Computed values

We ran r2SCAN on Ba2Mg9In3 [C2/c] and found that its cell volume V is 1480 Å³ and its number of formula units Z is 4.
When Al₃As₂GaN₂ [Cmm2] is calculated with N12, the unit cell volume is 245.0 Å³ and the number of formula units Z is 2.
When GaAl₄As₅ (gallium aluminum arsenide) [Cm] is calculated with PET-OMat-S (machine-learned potential), the unit-cell volume is 472.0 Å³ and the number of formula units Z is 2.
When intermetallic Ag₅AuCu₁₀ [Immm] is calculated with EAM (force field), the unit cell volume is 454.5 Å³, the number of formula units Z is 2 and the volume per atom is 14.20 Å³.
We ran MACE-MPA-0 (machine-learned potential) on PdCuZnAl [P4mm] and found that its volume of the unit cell is 55.21 Å³ and its number of formula units Z is 1.
When Al₃As₄In₃N₂ [P3m1] is calculated with HSE06, the unit cell volume is 251.1 Å³ and the number of formula units Z is 1.
We ran PBEsol on C₄N₂Ta₃Ti₃ [P4mm] and found that its unit cell volume is 123.5 Å³ and its number of formula units Z is 1.
We ran PBEsol on GaAl4As4Bi [R3m] and found that its unit cell volume (hexagonal axes, Z = 3) is 732.0 Å³.